DFT results

At the r2SCAN level, KW₄O₁₂ (space group #229) shows a bulk elastic modulus of 249 GPa.

According to rev-vdW-DF2, Li₂HgSiSe₄ (space group #121) has a bulk elastic modulus of 36 GPa.

At the r2SCAN level, Fe₄CuZn₅ (space group #123) shows a bulk elastic modulus of 135 GPa.

According to r2SCAN, Sr2PtIrN2 (space group Pmmm) has a bulk elastic modulus of 114 GPa.

According to r2SCAN, NbSiO₄ (space group #141) has a bulk elastic modulus of 218 GPa.

At the r2SCAN level, Au₄Al (space group #198) shows a bulk elastic modulus of 143 GPa.

According to r2SCAN, Fe5Ir4 (space group I4/mmm) has a bulk elastic modulus of 230 GPa.

At the r2SCAN level, Cs₂AgAlF₆ (space group #225) shows a bulk elastic modulus of 53 GPa.